1. HgMn₅S₄Se₂ in P3m1, No. 156: r2SCAN cell volume V 289.7 Å³, number of formula units Z 1
2. CsTl3I4 in Pm-3m: r2SCAN+rVV10 cell volume V (Z = 1) 365.8 Å³
3. La2TiScO6 in P4/mmm: PBEsol cell volume V (Z = 1) 125.1 Å³, volume per atom 12.51 Å³
4. Sn₂Pd₄Ca in I4/mcm, No. 140: PBEsol cell volume V (28 atoms) 537.4 Å³, volume per atom 19.19 Å³
5. V₂Ni₃O₈ in Cmce, No. 64: MS2 cell volume V 547.0 Å³, number of formula units Z 4
6. CsMgGaTe3 in Cmcm: HSE06+D3 cell volume V (Z = 4) 779.5 Å³
7. half-Heusler NiErSb: PET-OMat-S (machine-learned potential) cell volume V 251.1 Å³, number of formula units Z 4
8. SrCaO2 in P-3m1: rigid-ion Morse (force field) cell volume V (16 atoms) 245.5 Å³
9. Cu₄PdSr in P6̄m2, No. 187: r2SCAN cell volume V 97.16 Å³, number of atoms in the cell 6
10. Co2CuAl3 in C2/m: MACE-MPA-0 (machine-learned potential) cell volume V (24 atoms) 288.7 Å³
11. Nb in Im3̄m, No. 229: PET-OMat-S (machine-learned potential) cell volume V 36.58 Å³, number of atoms in the cell 2, volume per atom 18.29 Å³
12. zinc-blende CuF: PBEsol cell volume V (Z = 4) 108.2 Å³, volume per atom 13.52 Å³
13. InAlNAs in P3m1: PBEsol cell volume V (4 atoms) 74.91 Å³
14. In₂IrNd in Cmcm, No. 63: r2SCAN+rVV10 cell volume V (Z = 4) 359.0 Å³, volume per atom 22.44 Å³
15. KTaN2 in Fd-3m: WC cell volume V 693.9 Å³, number of atoms in the cell 32, volume per atom 21.68 Å³
16. La3AlP in Pm-3m: PET-MAD-S 1.6 (machine-learned potential) cell volume V 170.5 Å³, number of formula units Z 1